{"formula": "amorphous Ge–Te–Se (40 at.% Ge, 42 at.% Te and 18 at.% Se)", "xc": "r2SCAN+rVV10", "remark": "a learned potential made the glass", "S_vib at T = 300 K [k_B per atom]": 5.36, "energy of zero-point motion [meV per atom]": 22.5}
{"formula": "lithium europium hydride (LiEuH₃)", "sg": "Pm3̄m, No. 221", "xc": "r²SCAN", "energy above the convex hull [meV per atom]": 0.0, "cohesive energy per atom [eV per atom]": 2.76, "DOS at the Fermi level [per eV per atom]": 0.04, "Sommerfeld parameter γ from the bare DOS at E_F [mJ/(mol K²)]": 0.50, "density ρ [g/cm^3]": 5.22}
{"formula": "nickel iridium sulfide (NiIrS₄)", "sg": "P2₁/c, No. 14", "xc": "r²SCAN", "energy above the convex hull [meV per atom]": 73, "cohesive energy per atom [eV per atom]": 4.33, "DOS at the Fermi level [per eV per atom]": 0.16, "Sommerfeld parameter γ from the bare DOS at E_F [mJ/(mol K²)]": 2.34, "density ρ [g/cm^3]": 6.79, "formation energy with SOC [eV per atom]": -0.399}
{"formula": "hafnium nickel germanide (HfNi₆Ge₆)", "sg": "P6/mmm, No. 191", "case": "under biaxial strain of -1.5% in the (0001) plane", "xc": "PBEsol+DMFT", "electronic specific heat coefficient [mJ/(mol K²)]": 24.41}
{"formula": "YThPd₆ intermetallic", "sg": "P4/mmm, No. 123", "xc": "r²SCAN", "energy above the convex hull [meV per atom]": 0.0, "cohesive energy per atom [eV per atom]": 5.29, "DOS at the Fermi level [per eV per atom]": 0.15, "Sommerfeld parameter γ from the bare DOS at E_F [mJ/(mol K²)]": 2.80, "density ρ [g/cm^3]": 11.23, "formation energy with SOC [eV per atom]": -0.957}
{"formula": "Co2PtNiSi4", "sg": "Amm2", "xc": "PBEsol+DMFT", "electronic specific heat coefficient [mJ/(mol K²)]": 14.232}
{"formula": "SrTeO4", "sg": "Pbcn", "xc": "r2SCAN, harmonic, at constant volume", "harmonic heat capacity at 298 K by r2SCAN [J/(mol K)]": 112.8}
{"formula": "CoPt₂Pd intermetallic", "sg": "P4/mmm, No. 123", "xc": "PBEsol+DMFT", "electronic specific heat coefficient [mJ/(mol K²)]": 49.92}
{"formula": "AlB2-type chromium diboride (CrB2)", "sg": "P6/mmm, No. 191", "case": "under biaxial strain of +3% in the (0001) plane", "xc": "PBEsol+DMFT", "electronic specific heat coefficient [mJ/(mol K²)]": 9.408, "measured": "unstrained CrB2 (P6/mmm): Sommerfeld coefficient 13.59 mJ/(mol K²)"}
{"formula": "gadolinium tin oxide (Gd₃SnO)", "sg": "Pm3̄m, No. 221", "xc": "r²SCAN", "energy above the convex hull [meV per atom]": 104, "cohesive energy per atom [eV per atom]": 5.22, "DOS at the Fermi level [per eV per atom]": 0.62, "Sommerfeld parameter γ from the bare DOS at E_F [mJ/(mol K²)]": 7.30, "density ρ [g/cm^3]": 8.90, "formation energy with SOC [eV per atom]": -1.587}
{"formula": "F2 Na1 Nb1 O2", "sg": "P2₁/c, No. 14", "xc": "r²SCAN", "heat capacity C_v at 50 K [J/(mol K)]": 22.2, "heat capacity C_v at 100 K [J/(mol K)]": 57.6, "heat capacity C_v at 200 K [J/(mol K)]": 100.8, "heat capacity C_v at 298 K [J/(mol K)]": 120.6, "heat capacity C_v at 600 K [J/(mol K)]": 140.4, "heat capacity C_v at 1000 K [J/(mol K)]": 146.4}
{"formula": "Al2 In1 Ir2 Ni1 Ti3", "sg": "Amm2, No. 38", "xc": "r²SCAN", "energy above the convex hull [meV per atom]": 30, "cohesive energy per atom [eV per atom]": 5.49, "DOS at the Fermi level [per eV per atom]": 0.19, "Sommerfeld parameter γ from the bare DOS at E_F [mJ/(mol K²)]": 4.05, "density ρ [g/cm^3]": 9.11, "formation energy with SOC [eV per atom]": -0.757}
{"formula": "cadmium beryllium sulfide (Cd₄BeS₅)", "sg": "I4̄, No. 82", "xc": "r2SCAN, quasi-harmonic to first order, at constant pressure, with the electrons' part, if any", "heat capacity at constant pressure at 300 K (r2SCAN) [J/(mol K)]": 224}
{"formula": "Y₄RhAl₃ intermetallic", "sg": "Pmm2, No. 25", "xc": "r²SCAN", "energy above the convex hull [meV per atom]": 57, "cohesive energy per atom [eV per atom]": 4.64, "DOS at the Fermi level [per eV per atom]": 0.74, "Sommerfeld parameter γ from the bare DOS at E_F [mJ/(mol K²)]": 14.00, "density ρ [g/cm^3]": 4.66}
{"formula": "Y₅PtAu₄ intermetallic", "sg": "P4/mmm, No. 123", "xc": "r²SCAN", "energy above the convex hull [meV per atom]": 52, "cohesive energy per atom [eV per atom]": 4.98, "DOS at the Fermi level [per eV per atom]": 0.54, "Sommerfeld parameter γ from the bare DOS at E_F [mJ/(mol K²)]": 12.7, "density ρ [g/cm^3]": 10.46, "formation energy with SOC [eV per atom]": -1.004}
{"formula": "pyrochlore Ca₂Ru₂O₇", "xc": "r²SCAN", "vib. entropy (50 K) [J/(mol K)]": 9, "vib. entropy (100 K) [J/(mol K)]": 45, "vib. entropy (200 K) [J/(mol K)]": 133, "vib. entropy (298 K) [J/(mol K)]": 210, "vib. entropy (600 K) [J/(mol K)]": 376, "vib. entropy (1000 K) [J/(mol K)]": 510}